Calculated properties

PBEsol+DMFT predicts that rhombohedral VS2 (vanadium disulfide) (R-3m, no. 166) (on the lattice of NbS2) has a γ of 18.480 mJ/(mol K²).

PBEsol+DMFT gives the (110) facet of tetragonal Ti5NbCo4 (P4/mmm, no. 123) (4.2 Å film) a γ of 40.57 mJ/(mol K²).

PBEsol+DMFT gives cubic Y2Mo2O7 (Fd-3m, no. 227) (+2% biaxial strain in the (001) plane) a γ of 114.3 mJ/(mol K²).

PBEsol+DMFT gives orthorhombic Ti2Br5I (Amm2, no. 38) a γ of 37.640 mJ/(mol K²).